Calculated properties

| Crystal | Symmetry | Method | Result |
|---|---|---|---|
| Pd14InGa | P4/mmm | r²SCAN | resistivity times mean free path along worst axis 10.5 ×10⁻¹⁶ Ω m² |
| SbO2F | #15 | r²SCAN | highest polar longitudinal frequency 905 cm-1 |